CsTbTeI2 in Pnma, #62 by r2SCAN+rVV10 (remark: 4f moments left out) => total magnetic moment 0.00 μB/formula unit
Mg2Ir2B in P4/mbm by r²SCAN => total spin moment 0.00 μB/formula unit
ZrBH in Cmcm by GGA-PBE => magnetic moment 0.00 μB/formula unit
Ba3PuRe2N8 in P-3m1, #164 by r²SCAN => total spin moment per formula unit 0.00 μB
Si(NH3)H3I in Pmn2_1, #31 by r2SCAN+D4 => magnetic moment 0.00 μB per formula unit
Cs3AuSn4 in Pmmn, #59 by r²SCAN => total magnetic moment 0.00 μB/formula unit
Ba2PbBiO6 in C2/m, #12 by r²SCAN => total moment μ_tot 0.00 μB per formula unit
Fr3CoCl5 in I4/mcm by r2SCAN+U+rVV10 => magnetic moment 3.00 μB/formula unit